DFT results

r2SCAN gives TlSnF3 (space group Cc) a cell volume V (80 atoms) of 1613 Å³ and a volume per atom of 20.16 Å³. r2SCAN predicts that Li3Zr5N7 (space group P3m1) has a cell volume V (Z = 1) of 173.2 Å³. r2SCAN gives Li3MnFe4O8 (space group P-42m) a cell volume V of 293.8 Å³ and a number of formula units Z of 2. r2SCAN gives Ba3CaSn3 (space group Cmcm) a cell volume V (Z = 4) of 1105 Å³ and a volume per atom of 39.48 Å³. r2SCAN gives Ba2SnSbO6 (space group Fm-3m) a cell volume V (40 atoms) of 588.0 Å³ and a volume per atom of 14.70 Å³. r2SCAN+rVV10 gives Li3Y2As2P (space group R-3m) a cell volume V (hexagonal axes) of 890.9 Å³, a number of formula units Z of 6 and a volume per atom of 18.56 Å³. r2SCAN gives VWSn (space group I4/mmm) a cell volume V of 215.2 Å³, a number of formula units Z of 4 and a volume per atom of 17.93 Å³. r2SCANh predicts that Li3N (space group P6/mmm) has a cell volume V (4 atoms) of 43.16 Å³ and a volume per atom of 10.79 Å³. PET-OMAD-S (machine-learned potential) gives Zr3IrRh2Zn3 (space group P-62m) a cell volume V (9 atoms) of 146.8 Å³ and a volume per atom of 16.32 Å³. PBEsol gives CdRh4Zn2Ge (space group P4/mmm) a cell volume V (8 atoms) of 111.3 Å³ and a volume per atom of 13.92 Å³. PBEsol gives wurtzite ZnTe (space group P63mc) a cell volume V (Z = 2) of 111.8 Å³. r2SCAN+rVV10 predicts that Cs2Mg25H52 (space group C2/m) has a cell volume V of 1732 Å³ and a number of formula units Z of 2. PBEsol predicts that VNbP2 (space group P-3m1) has a cell volume V of 57.04 Å³ and a number of formula units Z of 1. CHGNet 0.3.0 (machine-learned potential) gives B2 LuAu a cell volume V of 44.11 Å³ and a number of atoms in the cell of 2. r2SCAN+rVV10 predicts that Mg3In2Te6 (space group C2) has a cell volume V (Z = 2) of 760.8 Å³. r2SCAN gives TiAlB4 (space group P6/mmm) a cell volume V of 51.00 Å³ and a number of atoms in the cell of 6.